Computed values

crystal  space group  functional  result
B1 Ca2 F7  C2/m, No. 12  r²SCAN+rVV10  conventional cell volume 548.4 Å³; number of formula units Z 4
Mn3FeSb4  P-3m1  DFT (r2SCAN)  conventional cell volume 168.5 Å³; number of atoms in the cell 8
B2 Nb1 Ni1  Pnma, No. 62  DFT (r2SCAN)  conventional cell volume 153.0 Å³; number of formula units Z 4
Al2 Ge2 O7  C2/m, No. 12  DFT (r2SCAN)  conventional cell volume (Z = 2) 235.2 Å³